Calculated properties

Calculations on CdCu₂Se₄Si in I4̄2m (bands: hse06, direction: fastest, kelvin: 300, field: 100, length: 50, deformation: 2) with ensemble Monte Carlo (on r²SCAN's valleys corrected by HSE06, with an input set by hand) (remark: with an input chosen by hand) yield a mean electron velocity over the first 50 nm of travel (E = 100 kV/cm) of 3.08 10⁷ cm/s and a Monte Carlo electron mobility along the field of 1200 cm²/(V s).

With PET-OMAD-S (machine-learned potential), we obtain for Ta3NbHf2C6 in P3m1 a lowest q = 0 optical phonon frequency ν_opt (minus sign if imaginary) of 72.00 cm⁻¹.

Calculations on Nb₂V₅W₄ in P1̄ with DFT (r2SCAN) yield a formation energy from the elements of -0.01 eV/atom.

With DFT (r2SCAN), we obtain for Al₄PtZn in I4₁/amd a bulk modulus B_0 of 108 GPa.

Calculations on La₃Mg₄Sn₄ in Immm with DFT (r2SCAN) yield a ρλ product along the least favorable axis of 79.8 ×10⁻¹⁶ Ω m² and a degree of transport spin polarisation of 38 %.

With DFT (r2SCAN), we obtain for NbPdPt in Cmcm an average QTAIM atomic volume of Nb of 12.8 Å^3, an average QTAIM atomic volume of Pd of 16.0 Å^3 and an average QTAIM atomic volume of Pt of 18.2 Å^3.

With DFT (r2SCAN), we obtain for BaCa2RuO5 in Immm a barium 5p occupation number per atom of 5.9, an E_F-referenced center of mass of the occupied Ba 5p partial DOS of -12.85 eV, a ruthenium 4d occupation number per atom of 5.9, an E_F-referenced center of mass of the occupied Ru 4d partial DOS of -4.13 eV, an oxygen 2p occupation number per atom of 5.2 and an E_F-referenced center of mass of the occupied O 2p partial DOS of -3.90 eV.

With PBEsol0, we obtain for BaCa₂OSb₂Sr in I4mm (-2.4% isotropic strain within the (001) plane) a V/N of 27.4 Å3/atom.

Calculations on NiPt4Al in Cmmm with DFT (r2SCAN) yield an optical dielectric constant (real part, 633 nm) of -12 and an imaginary part of the dielectric function at 633 nm of 28.

With DFT (r2SCAN), we obtain for Ge₂Mn₃SiTi₃ in P6̄2m a spectral width of the hyperbolic regime of 0.00 eV and an average interband contribution to Im(ε) in the 800–2500 nm range of 33.

With DFT (r2SCAN), we obtain for Cu₃S₃Sb in P2₁2₁2₁ an energy offset between the first and second valence bands of 0.00 eV.

With SCAN, we obtain for K3GaP2 in C2/c an electron effective mass of 0.35 m_e.